DFT results

When Hf2Nb2CN3 in P4/mmm is calculated with GAM, the density of states within about 0.4 eV of the Fermi level is 0.425 states/eV per atom.